Calculated properties

Within r2SCANh, cubic CaCl2 in Fm-3m is found to have a cell volume of 300.6 Å³ and a number of atoms in the cell of 12.
Within HSE06+D3, monoclinic SnGeI4 in P21 is found to have a unit cell volume of 448.6 Å³, a number of atoms in the cell of 12 and a volume per atom of 37.38 Å³.
rhombohedral Ta4ScN5 in R-3m was studied in DFT (r2SCAN), where its cell volume V (hexagonal axes) equals 318.6 Å³, its number of formula units Z equals 3 and its volume per atom equals 10.62 Å³.
orthorhombic BiCu2SbS2F4 in Amm2 was studied in PET-MAD-S 1.6 (machine-learned potential), where its unit cell volume (Z = 2) equals 346.6 Å³ and its volume per atom equals 17.33 Å³.
Within DFT-PBEsol, monoclinic Cd6SSeTe4 in Cm is found to have a unit cell volume of 764.6 Å³ and a number of formula units Z of 2.
monoclinic WAs2S2 in Pc was studied in r2SCAN+rVV10, where its unit-cell volume equals 835.6 Å³, its number of formula units Z equals 8 and its volume per atom equals 20.89 Å³.
Within HSE06+D3, tetragonal BiY2O4Cl in P4mm is found to have a unit cell volume (8 atoms) of 126.6 Å³ and a volume per atom of 15.82 Å³.
orthorhombic PTaO4 in Cmmm was studied in SevenNet-0 (machine-learned potential), where its volume of the conventional unit cell (Z = 2) equals 117.6 Å³.
Within vdW-DF-cx, hexagonal NiS is found to have a cell volume of 51.80 Å³ and a number of atoms in the cell of 4.
Within MACE-MPA-0 (machine-learned potential), monoclinic OsZr2Si2 in C2/m is found to have a unit cell volume of 342.7 Å³, a number of atoms in the cell of 20 and a volume per atom of 17.13 Å³.
Within r2SCAN+rVV10, C10H9Cl2N3Zn in P-1 is found to have a unit-cell volume of 546.5 Å³, a number of formula units Z of 2 and a volume per atom of 10.93 Å³.
Within DFT (r2SCAN), monoclinic AlAu6Pd2 in C2/m is found to have a unit-cell volume of 297.6 Å³, a number of formula units Z of 2 and a volume per atom of 16.53 Å³.
huntite-type NdGa3B4O12 was studied in DFT (r2SCAN), where its unit cell volume (hexagonal axes) equals 587.4 Å³ and its number of atoms in the cell equals 60.
Within DFT (r2SCAN), monoclinic ZnRh2Y2 in C2/c is found to have a volume of the conventional unit cell of 397.6 Å³ and a number of formula units Z of 4.
monoclinic HgMg4S4Te in Cm was studied in MACE-MPA-0 (machine-learned potential), where its unit cell volume equals 515.5 Å³ and its number of formula units Z equals 2.
Within DFT (r2SCAN), cubic InVNb6 in Pm-3 is found to have a volume of the conventional unit cell (Z = 1) of 143.8 Å³.